[r2SCAN] CrNi3Pd12 [P4/mmm, no. 123]: ΔEf = 0.0 eV/atom
[r2SCAN with HSE06 band edges] ordered In1.75Ga0.25O3 [C2/c, no. 15], In-site Mg, 4a site at (0, 0, 0) (remark: further charges may be stable): acceptor ionization energy (0/-1) = 0.82 eV, E_CBM - E(0/-1) = 1.84 eV
[Boltzmann equation in r2SCAN, with N's mass set to 56] Hf2InN [P63/mmc, no. 194], temperature: 300, mass of: N, mass: 56.0: average phonon linewidth-to-frequency ratio at 300 K from the r2SCAN Boltzmann transport equation with the mass of one element modified = 0.50 %, relative coherence contribution to the lattice thermal conductivity at 300 K (BTE, r2SCAN, one element's mass changed) = 0.86 %, four-phonon scattering fraction for heat-carrying modes at 300 K from the Boltzmann transport equation with r2SCAN and an altered atomic mass for one element = 9.0 %, mean free path Λ50 at which the normalized cumulative κ_lat reaches 0.5 (r²SCAN BTE, one element's mass modified, T = 300 K) = 30.0 nm
[r2SCAN] TaFeNi [Imma, no. 74]: main component Vzz of the EFG tensor at Ni = 1.49 ×10²¹ V/m², asymmetry parameter η of the Ni EFG tensor = 0.60, Ni quadrupolar coupling magnitude = 5.83 MHz, maximum nickel nuclear quadrupole resonance (NQR) frequency = 3.09 MHz
[HSE06] K2GeF6 [P-3m1, no. 164], interstitial Ge: acceptor ionization energy (0/-1) = 7.39 eV, E_CBM - E(0/-1) = 1.35 eV, E(-1/-2) - E_VBM = 7.53 eV, E_CBM - E(-1/-2) = 1.21 eV
[r2SCAN] Zr3Pd3Zn2 [P63/mcm]: interband imaginary permittivity ε″ at 0.5 eV = 62, interband imaginary permittivity ε″ at 0.75 eV = 45, interband imaginary permittivity ε″ at 1 eV = 44, interband imaginary permittivity ε″ at 1.25 eV = 33, interband imaginary permittivity ε″ at 1.5 eV = 25, interband imaginary permittivity ε″ at 2 eV = 24
[r2SCAN+rVV10] Pb2OsF8 [P-1, no. 2]: theoretical energy gap = 0.9 eV
[r2SCAN] CoAuSe2 [P63/mmc, no. 194]: mean atomic volume = 20 Å³ per atom
[HSE06] BiMnO3 [C2/c]: ΔEf = -1.4 eV/atom
[r2SCAN] ordered Sc3Te0.5Se1.5 [P21/m, no. 11]: D_calc = 4.71 g/cm3
[r2SCAN] Hf2Fe5SiB2 [P4/mbm, no. 127]: net magnetization = 0.2 μ_B/atom
[r2SCAN+U] Ca3Cd3CoO8 [R-3m, no. 166]: mean atomic volume = 13 Å³ per atom
[PBEsol] NbCoSi [F-43m, no. 216]: softest optical mode frequency at q = 0 (negative if unstable) = 292.8 cm-1, Δn (ne − no) = 0.000
[r2SCAN] ZrTe4 [P4/mcc, no. 124]: electron-phonon resistivity at 300 K = 91 μΩ-cm
[HSE06] Th3Bi2N2 [C2/m, no. 12]: theoretical energy gap = 0.0 eV
[r2SCAN] Nb53Cu [Pm-3m, no. 221], NSP calculation: ΔEf = 0.0 eV/atom
[r2SCAN+rVV10 with HSE06 band edges] I41/a CaZnF4(001) on Pna21 CdP2(100): valence band offset ΔEv (positive if lower in CdP2) = -5.79 eV, conduction band offset ΔEc (positive if lower in CdP2) = -0.08 eV
[r2SCAN+SOC] Cu2Nb8O21 [C2/m, no. 12], holes (remark: The undoped crystal's own electrons and holes change the coefficient by 10 μV/K or more up to 10¹⁸ per cm³ at 600 K and up to 10¹⁹ at 900 K, and the second set's often at heavier doping and lower temperature too. Those values, of which some even have their sign reversed, hang on the gap, and on giving electrons and holes the same relaxation time. r2SCAN usually makes a gap too narrow. HSE06 gives these bands a gap of 2.09 eV; The holes are so heavy that they may hop rather than move in bands, which the calculation assumes): Seebeck coefficient (1e+18 cm⁻³ doping, 600 K) = 765 uV/K, Seebeck coefficient (1e+19 cm⁻³ doping, 600 K) = 599 uV/K, Seebeck coefficient (1e+20 cm⁻³ doping, 600 K) = 400 uV/K, Seebeck coefficient (1e+21 cm⁻³ doping, 600 K) = 197 uV/K
[r2SCAN] La2CuTiS5 [Cmc21], at 300 K: 100 × F_cubic/F_harmonic at classical thermal displacements = 18, percentage share of four-phonon interactions in the scattering of heat-conducting phonons = 6, off-diagonal contribution to lattice thermal conductivity in percent = 6
[r2SCAN+rVV10 with HSE06 band edges] ZnBr2 [I41/acd], F on Br's site, site 16d at 0 0.25 0.0, in the growth that favours it most: defect formation enthalpy with the Fermi energy at midgap = 0.44 eV
[r2SCAN+U] MnTe2O5 [P42/nbc]: phonon cutoff frequency = 769 cm-1, average phonon frequency ⟨ω⟩ = 326 cm-1, Debye temperature θD from the average phonon frequency = 625 K, maximum phonon gap = 70 cm-1, phonon zero-point energy EZP = 60.6 meV atom⁻¹, mass-specific isochoric heat capacity at 298 K = 0.403 J/g·K
[r2SCAN, for the best-conducting or the mean polarisation] Mg2CoH6 [Fm-3m] (remark: above a zero of ε1 at 1.95 eV that is too damped to count): lowest plasmon excitation energy (polarization-averaged or polarized along the best-conducting direction) = 2.15 eV
[PBEsol] ordered RbCuS0.5Se0.5 [Amm2, no. 38]: ΔEf = -0.7 eV/atom
[r2SCAN] Hf2PtAl2 [P4/mbm, no. 127]: ΔEf = -0.8 eV/atom